First-principles data

Crystal	Space group	Functional	Result
B9Ba4F12N9Si	P3	r2SCAN	cell volume V 451.9 Å³; number of formula units Z 1; volume per atom 12.91 Å³
C4CuN4Pt	Cmcm	r²SCAN+rVV10	cell volume V 654.0 Å³; number of atoms in the cell 40; volume per atom 16.35 Å³
In11Mg2N18Sn2Y3	P3	r2SCAN	cell volume V (36 atoms) 545.8 Å³
Cu2SbTi	P4/mmm	r2SCAN	cell volume V (Z = 1) 61.23 Å³
vanadyl phosphate	C2/m	PET-OMAD-S (machine-learned potential)	cell volume V (Z = 4) 337.2 Å³
RuAl6	Cmcm	r2SCAN	cell volume V 433.2 Å³; number of formula units Z 4
BrILa2O2	P4mm	r²SCAN+D3(BJ)	cell volume V 143.7 Å³; number of formula units Z 1; volume per atom 23.96 Å³
GeSiTa2V2	P4mm	r2SCAN	cell volume V 89.16 Å³; number of formula units Z 1; volume per atom 14.86 Å³
CuMg4Pd3	R-3m	r2SCAN	cell volume V (hexagonal axes, 24 atoms) 375.1 Å³
Br5Na2Rb3	I4/mmm	PET-MAD-S 1.6 (machine-learned potential)	cell volume V 718.6 Å³; number of atoms in the cell 20; volume per atom 35.93 Å³
orthorhombic antimony selenide	-	rVV10	cell volume V (Z = 4) 577.4 Å³
Au2NiZn5	I4/mmm	r2SCAN	cell volume V (Z = 2) 226.2 Å³; volume per atom 14.14 Å³
NiCl3	R-3	rev-vdW-DF2	cell volume V (hexagonal axes, 24 atoms) 490.5 Å³
BaCaO6SrW	F-43m	r2SCAN	cell volume V 583.6 Å³; number of formula units Z 4
BF2N2P	P21	optB86b-vdW	cell volume V (Z = 2) 131.0 Å³
Co6GaGeNb4	P-6m2	r2SCAN	cell volume V 310.8 Å³; number of atoms in the cell 24